Calculated properties

BaAu2GeTe4 (space group I222), (001) surface, ending in AuTe2 over BaGe
functional: r2SCAN+rVV10
direction-averaged surface stress (tensile positive): 0.8 N/m

Cu2MoBr6 (space group C2/m)
functional: r2SCAN+U+rVV10
⟨q_Bader⟩(Cu): 0.70 e
⟨q_Bader⟩(Mo): 1.53 e
⟨q_Bader⟩(Br): -0.49 e

Bi2CuPd9 (space group P4/mmm)
functional: r2SCAN
Pd–Cu nearest-neighbor distance: 2.71 Å
nearest-neighbour spacing d(Pd–Pd): 2.71 Å
Pd–Bi nearest-neighbor distance: 2.83 Å

BiNiPd6 (space group P4/mmm), +2% [001] uniaxial strain, lateral dimensions fixed
functional: MS-B86bl
calculated bandgap: 0.0 eV

C15H12ClN3O (space group P-1)
functional: r2SCAN+rVV10
mean atoms-in-molecules (AIM) basin volume for C: 9.7 Å³
mean atoms-in-molecules (AIM) basin volume for H: 6.1 Å³
mean atoms-in-molecules (AIM) basin volume for O: 18.3 Å³
mean atoms-in-molecules (AIM) basin volume for N: 13.1 Å³
mean atoms-in-molecules (AIM) basin volume for Cl: 28.7 Å³

HfBa2O4 (space group I4/mmm)
functional: r2SCAN
energy released on reaction with solid Cu: 0.00 eV per Cu atom
relative mass increase Δm/m0 for the first Cu uptake step: 0.0 %

YSe2 (space group P4/nmm)
functional: r2SCAN
CIELAB lightness: 61
colour parameter a*: 18
b*: 20
C*: 27

Rb2CdCl4 (space group I4/mmm), Li on Cd's site
functional: r2SCAN+rVV10 with HSE06 band edges
remark: further charges may be stable
ZPL position for electron capture by a center of charge 0: 2.86 eV
lattice relaxation energy for electron capture by the 0 charge state: 1.80 eV
average vibrational quantum for electron capture by a centre of charge 0: 26 meV
lower limit on the Huang–Rhys factor for electron capture by a center of charge 0: 68.4
classical electron capture barrier ΔEb (initial charge 0): 0.16 eV
PL peak position for radiative electron capture by the 0 charge state: 1.06 eV

ZrBaO3 (space group I4/mcm), Zr-site Ir, 1 out of 6
functional: Hartree-Fock
remark: doubtful
total spin magnetic moment of the cell: 1 μ_B
largest local spin magnetic moment μ_spin: 0.766 μ_B

C13H12AgN3O3 (space group P-1)
functional: r2SCAN+rVV10
volume per atom: 10 Å³ per atom

Y3SbO7 (space group Cmcm)
functional: r2SCAN
pressure coefficient of the highest-frequency mode: 5.5 cm-1/GPa
Grüneisen constant of the highest-frequency vibration: 1.16
lowest mode Grüneisen parameter γi, excluding modes below 50 cm-1: 0.2
elastic bulk modulus: 169 GPa

MgScHf2N (space group P4/mmm)
functional: optB88-vdW
density of states N(E) averaged over approximately EF ± 0.2 eV: 0.470 states/eV per atom

Ta6Si5 (space group Ibam)
functional: r2SCAN
formation enthalpy: -0.5 eV per atom

Hg3PbSSe3 (space group P3m1), (0001) in-plane biaxial strain of -4.5%, no out-of-plane cell relaxation
functional: HSE06
⟨dNN⟩: 2.605 Å
minimum first-shell coordination distance d_min of Pb: 2.828 Å
distance from lead to the furthest atom in its first coordination sphere: 2.965 Å

Y2Au4ZnSi3 (space group P-4m2)
functional: r2SCAN
electron occupation of the 4d subshell per yttrium atom: 2.2
Y 4d-band center vs. EF (occupied states): -2.73 eV
electron occupation of the 5d subshell per gold atom: 9.6
Au 5d-band center vs. EF (occupied states): -5.82 eV
electron occupation of the 3d subshell per zinc atom: 10
Zn 3d-band center vs. EF (occupied states): -7.67 eV

amorphous In–Zn–Sn–O (18 at.% In, 16.3 at.% Zn, 7.5 at.% Sn and 58.2 at.% O)
functional: r2SCAN+rVV10
remark: a learned potential made the glass
average Born dynamical charge of indium: 3.25 e
average Born dynamical charge of oxygen: -2.11 e
average Born dynamical charge of tin: 3.90 e
average Born dynamical charge of zinc: 2.16 e